First-principles data

- Co2CuSn in P4/mmm: DFT-PBEsol cell volume (4 atoms) 50.59 Å³, volume per atom 12.65 Å³
- K2TaNbO6 in R3: optB88-vdW cell volume (hexagonal axes) 457.5 Å³, number of atoms in the cell 30